Calculations on AlNi6Ti [P4/mmm, tetragonal] with r2SCAN yield a unit cell volume (8 atoms) of 89.15 Å³ and a volume per atom of 11.14 Å³.
With r²SCAN+rVV10, we obtain for Rb3As7 [R-3] a unit cell volume (hexagonal axes) of 1991 Å³ and a number of atoms in the cell of 60.
With r2SCAN, we obtain for CuGa4Mn2 [I4/mmm, tetragonal] a unit cell volume of 210.0 Å³ and a number of formula units Z of 2.
With PBEsol, we obtain for ZrIrSi [P-62m] a unit cell volume of 146.8 Å³ and a number of atoms in the cell of 9.
With PBE, we obtain for CaCo2P2 [I4/mmm, tetragonal] a unit cell volume (Z = 2) of 142.2 Å³.
With PBEsol, we obtain for HKS [P2_1/m, monoclinic] a unit cell volume of 134.1 Å³ and a number of formula units Z of 2.
With PET-MAD-S 1.6 (machine-learned potential), we obtain for Au2KP2 [I4/mmm, tetragonal] a unit cell volume of 199.6 Å³ and a number of atoms in the cell of 10.
Calculations on InScSe3 [P3m1, trigonal] with r²SCAN+rVV10 yield a unit cell volume (5 atoms) of 133.3 Å³.
Calculations on NaO3Tc [Pm-3m, cubic] with r2SCAN yield a unit cell volume of 55.85 Å³, a number of atoms in the cell of 5 and a volume per atom of 11.17 Å³.
Calculations on RhSn [P6_3/mmc, hexagonal] with PET-OMAD-S (machine-learned potential) yield a unit cell volume of 74.77 Å³ and a number of atoms in the cell of 4.
With r²SCAN-L, we obtain for Pb4Se3Te [Cmmm, orthorhombic] a unit cell volume of 496.8 Å³ and a number of formula units Z of 2.
With r2SCAN, we obtain for Ni7Ti2 [C2/m, monoclinic] a unit cell volume (Z = 2) of 209.3 Å³ and a volume per atom of 11.63 Å³.
Calculations on CdSeTeZn [R3m, rhombohedral] with PBEsol yield a unit cell volume (hexagonal axes, 12 atoms) of 342.1 Å³ and a volume per atom of 28.51 Å³.
Calculations on LiNaNbO6Ta [R3, rhombohedral] with SevenNet-l3i5 (machine-learned potential) yield a unit cell volume (hexagonal axes) of 355.7 Å³ and a number of formula units Z of 3.
With r2SCAN, we obtain for AuSn2 [I4/mcm, tetragonal] a unit cell volume of 287.4 Å³ and a number of formula units Z of 4.
With PET-MAD-S 1.6 (machine-learned potential), we obtain for O2Ti [P3_221, trigonal] a unit cell volume (Z = 3) of 177.7 Å³.
With r²SCAN+rVV10+SOC, we obtain for Ta5V3 [P4/mmm, tetragonal] a unit cell volume of 129.1 Å³ and a number of formula units Z of 1.
Calculations on CsRbOsO4 [I-4] with PBEsol yield a unit cell volume (14 atoms) of 368.4 Å³.
With r²SCAN+rVV10, we obtain for CuIBr5 [P-1] a unit cell volume of 481.2 Å³, a number of atoms in the cell of 14 and a volume per atom of 34.37 Å³.
With r²SCAN+rVV10, we obtain for Zn2(NH2)Br3 [Pc] a unit cell volume (Z = 2) of 311.0 Å³.
Calculations on RuOsGe3 [Pbcn] with r²SCAN+rVV10 yield a unit cell volume of 606.4 Å³ and a number of formula units Z of 8.
Calculations on CoSc2Tc [Fm-3m, cubic] with r2SCAN yield a unit cell volume of 261.9 Å³, a number of formula units Z of 4 and a volume per atom of 16.37 Å³.
Calculations on BaGa2Rh3 [P6/mmm, hexagonal] with r2SCAN yield a unit cell volume of 109.8 Å³ and a number of atoms in the cell of 6.
Calculations on Be2S2SeTe3Zn4 [C2, monoclinic] with PBEsol yield a unit cell volume (24 atoms) of 526.4 Å³.
With PBEsol, we obtain for Hf4AuZnN2 [P-6m2] a unit cell volume of 123.1 Å³ and a number of atoms in the cell of 8.
With r²SCAN+U, we obtain for Ag2CuNiF6 [P21/c] a unit cell volume (Z = 2) of 245.0 Å³ and a volume per atom of 12.25 Å³.
Calculations on S5TaV [Pm, monoclinic] with LDA yield a unit cell volume of 135.0 Å³ and a number of formula units Z of 1.
With r²SCAN+U, we obtain for hexagonal Cs2F6FeNa [R-3m, rhombohedral] a unit cell volume (hexagonal axes, Z = 6) of 1032 Å³.
With r2SCAN, we obtain for K2LiSb [Cmcm, orthorhombic] a unit cell volume (16 atoms) of 569.8 Å³.
With r2SCAN, we obtain for Ge6Hf5Ti5 [Amm2, orthorhombic] a unit cell volume of 554.6 Å³ and a number of formula units Z of 2.
Calculations on B2CNi2Y [I4/mmm, tetragonal] with r2SCAN yield a unit cell volume (12 atoms) of 128.8 Å³.
Calculations on PtAu2Te6 [P-31m] with r²SCAN+rVV10 yield a unit cell volume (Z = 1) of 229.5 Å³.